Calculated properties

Calculations on Ti3Nb2C3N2 [P63mc] with r2SCAN meta-GGA yield a relative spread of the superconducting gap over the Fermi surface (r2SCAN, with any SOC correction) of 39 %, a r2SCAN London penetration depth λL in the clean limit, including any SOC correction of 76 nm, a r2SCAN superconducting coherence length in the clean limit, including any spin-orbit correction of 66 nm, a r2SCAN λ⟨ω²⟩ with spin-orbit correction where applied of 1026 meV² and a logarithmic average phonon frequency ω_log in r2SCAN, including any spin-orbit correction of 32.1 meV.